Computed values

1. Ba₂SrAlGe₂ (space group Ibam, #72): DFT (r2SCAN) ρ 4.45 g/cm^3
2. PtAlIrO₆ (space group P3̄1c, #163): DFT (r2SCAN) average volume per atom 9.9 Å³/atom
3. SrBi2 (space group P21/m): r²SCAN+rVV10 modulus of rigidity (G) 20 GPa, Young's modulus (Y) 49 GPa
4. AgAu₅Zn₃Ga₆ (space group C2/m, #12), far pair: r²SCAN+SOC DOS within ~0.4 eV of E_F 0.341 states/eV per atom
5. MgZr4Zn5 (space group P4/mmm): DFT (r2SCAN) bulk modulus K 97 GPa
6. Mg₂HfBiO₆ (space group R3, #146), +2.4% biaxial strain in the (0001) plane: DFT (r2SCAN) (remark: doubtful) strain energy E_s 12.47 meV per atom
7. CuMg₂(AsO₄)₂ (space group P1̄, #2): DFT (r2SCAN) linear pressure coefficient of E_g 9.9 meV/GPa, theoretical derivative of the band gap with respect to ln V -0.69 eV, theoretical derivative of the smallest direct gap with respect to ln V -0.82 eV, logarithmic volume derivative of the magnetic moment 0.06, hydrostatic bulk modulus 70.3 GPa
8. Cs₃CoF₅ (space group I4/mcm, #140): r²SCAN+U electron DOS effective mass 7.6 m_e, effective density of states for electrons at T = 300 K 5.2e+20 per cm³, energy separation to the next conduction band of the same spin 0.00 eV, energy separation to the opposite-spin conduction band minimum 0.02 eV, valence-band density-of-states effective mass 21 m_e, 300 K effective density of valence-band states N_V 2.5e+21 per cm³
9. yttrium chromite (YCrO₃) (space group R3̄c, #167): r²SCAN+U E_form -3.17 eV/atom
10. (100)-oriented GdRhSi surface (space group Pnma, #62), terminated by a half layer of Gd, with a half layer of Gd and Rh beneath: DFT (r2SCAN) magnetization integrated within the sphere around each topmost Gd atom 7.12 μB
11. Ca3Ni4Si2 (space group C2/m): DFT (r2SCAN) reflectance at a wavelength of 450 nm 49 %, reflectance at a wavelength of 550 nm 50 %, reflectance at a wavelength of 633 nm 55 %, reflectance at a wavelength of 650 nm 55 %
12. NaFe3Al6Si6O21(BO3)3F (space group R3m): hybrid DFT (HSE06) magnitude of the largest Fe magnetic moment within atomic spheres 3.94 μB, magnitude of the largest O magnetic moment within atomic spheres 0.22 μB